{"formula": "B2Rh2Y", "sg": "Fddd", "xc": "DFT-r2SCAN", "elastic stiffness C44 [GPa]": 49.4, "elastic stiffness C55 [GPa]": 74.0, "elastic stiffness C66 [GPa]": 40.7}
{"formula": "Cr2O6Sr3", "sg": "I4/mmm", "xc": "r2SCAN+U", "chromium electric field gradient (Vzz) [×10²¹ V/m²]": 6.88, "quadrupole asymmetry parameter for chromium": 0.00, "magnitude of the Cr quadrupole coupling constant [MHz]": 25.0, "maximum chromium nuclear quadrupole resonance (NQR) frequency [MHz]": 12.5}